DFT results

Mg2Pt2GeSi (P2_1/m) was studied in DFT (LDA), where its volume of the unit cell equals 383.8 Å³, its number of formula units Z equals 4 and its volume per atom equals 15.99 Å³.
Within DFT (r2SCAN), In3AsO7 (P2_1/m) is found to have a unit cell volume of 250.6 Å³, a number of formula units Z of 2 and a volume per atom of 11.39 Å³.
Within DFT-PBEsol, InAlN2 (C2) is found to have a unit cell volume of 294.9 Å³ and a number of formula units Z of 6.
Within r²SCAN+rVV10, BeCu2SiTe4 (I-42m) is found to have a unit cell volume of 396.2 Å³ and a number of formula units Z of 2.
Within r²SCAN+U, Tl3CoCl5 (P2221) is found to have a volume of the unit cell (18 atoms) of 501.1 Å³.
LaPd2Si2 (I4/mmm) was studied in SevenNet-l3i5 (machine-learned potential), where its unit cell volume equals 185.3 Å³ and its number of formula units Z equals 2.
InGaBP3 (P6_3mc) was studied in DFT (r2SCAN), where its unit cell volume (12 atoms) equals 228.2 Å³.
Within r²SCAN+U, rock-salt MnO (Fm-3m) is found to have a volume of the conventional unit cell (8 atoms) of 87.92 Å³.
BaCdO2 (P3_121) was studied in DFT (r2SCAN), where its volume of the conventional unit cell (Z = 3) equals 235.2 Å³.
Within PBE+D3(BJ), In2Ga4SeS5 (Cm) is found to have a cell volume (Z = 2) of 568.1 Å³ and a volume per atom of 23.67 Å³.
Th2Co7 (R-3m) was studied in DFT (r2SCAN), where its unit cell volume (hexagonal axes, Z = 6) equals 796.0 Å³ and its volume per atom equals 14.74 Å³.
Within EAM (force field), bcc Pd is found to have a unit cell volume (2 atoms) of 29.41 Å³.
Within DFT-PBEsol, Mg2NiPdO6 (R3) is found to have a volume of the unit cell (hexagonal axes, Z = 3) of 296.3 Å³.
YScZnIn (F-43m) was studied in PET-OMat-S (machine-learned potential), where its volume of the conventional unit cell equals 365.6 Å³, its number of formula units Z equals 4 and its volume per atom equals 22.85 Å³.
PtAu (P4/nmm) was studied in SG4, where its unit cell volume (Z = 2) equals 63.58 Å³.
Within DFT-PBEsol, MgCrO4 (Cmcm) is found to have a unit cell volume (Z = 4) of 290.1 Å³ and a volume per atom of 12.09 Å³.